Computed values

Crystal; Space group; Method; Remark; Result
Zr₂Ir₂GeTe; P-4m2; GGA-PBEsol; -; magnetic moment 0.00 μB/formula unit
Ca₃YO₄; C2/m; r²SCAN; -; net magnetic moment 0.00 μB per formula unit
Ti₄Pd₅; P6₃/mcm; r²SCAN; -; total spin moment per formula unit 0.00 μB
LuCr3B4O12; R32; r²SCAN; another spin order may be lower; total magnetic moment 9.0 μB per formula unit
Nb₂Cr₄Zn₃C₃; C2/c; r²SCAN; -; total magnetic moment per formula unit 0.00 μ_B
TiGaO₃; R-3; r²SCAN; another spin order may be lower; net magnetic moment 1.0 μB/formula unit
LiMg₂AlGe₂; P-4m2; r²SCAN; -; magnetic moment 0.00 μB/formula unit
ScNiAs; P-62m; r²SCAN+rVV10; -; total spin moment per formula unit 0.00 μB
TlInO₂F₂; Fdd2; r²SCAN; -; magnetic moment per formula unit 0.00 μB
YCo4B; P6/mmm; r²SCAN; the magnetic order is undecided; net magnetic moment 4.51 μB per formula unit
KCuMnSe₂; I-4m2; r²SCAN+rVV10; -; net magnetic moment 0.00 μB per formula unit
Fe₄CoGeC₂; I4/mcm; GGA-PBE; another spin order may be lower; total magnetic moment per formula unit 4.82 μ_B
BaVSn2F8; P-1; GGA-PBEsol; -; net magnetic moment 2.96 μB/formula unit
VAu₄; C2/m; HISS; -; magnetic moment 0.00 μB/formula unit
NaTbSe2; R-3m; HSE; other calculations of this phase find no net moment; net magnetic moment 6.0 μB per formula unit
Pb2CrGaO5; Ima2; PBE+U; -; total spin moment 0.00 μB per formula unit
Cs₂PdH₄; P4₂/mnm; r²SCAN+rVV10; -; net magnetic moment 0.00 μB per formula unit
ErMo5; P4/mmm; DFT-LDA; doubtful: the run may have ended in a false, metastable or unconverged electronic or spin state; net magnetic moment 0.00 μB/formula unit
ZrSiO; P4/nmm; GGA-PBEsol; -; magnetic moment 0.00 μB per formula unit
Rb₄CeY₃Te₈; R-3m; r²SCAN+rVV10; -; net moment per formula unit 1.00 μB
Li₄CrO₅; C2/c; r²SCAN+rVV10; -; magnetic moment 0.00 μB/formula unit
Cs₂OsS₄; P2₁/m; r²SCAN+rVV10; -; total magnetic moment 0.00 μB per formula unit
Mg₃MoO₆; R3; r²SCAN+rVV10; -; net moment per formula unit 0.00 μB
silver metagermanate; Cmc2₁; r²SCAN+rVV10; -; magnetic moment per formula unit 0.00 μB
GdAc₂O₄Br; P4/mmm; r²SCAN+rVV10; the magnetic order is undecided; total spin moment per formula unit 7.00 μB
Ba2CdO3; Cmcm; r²SCAN+rVV10; -; total spin moment 0.00 μB/formula unit
K₄TiSe₄; I-4; GGA-PBE; -; magnetic moment 0.00 μB per formula unit
α-cobalt orthosilicate; -; rev-vdW-DF2; in its own antiferromagnetic order; magnetic moment per formula unit 0.00 μB
LaCrGe₃; P6₃/mmc; DFT-LDA; other calculations of this phase find no net moment; net moment per formula unit 1.20 μB
Mn2Fe2N; P4/mmm; HSE; -; total magnetic moment 13.21 μB per formula unit
LuCoGaO₄; Cm; Hartree-Fock; -; total spin moment per formula unit 0.00 μB
Ga₂SeS₂; R3m; HSE06+D3; -; net magnetic moment 0.00 μB/formula unit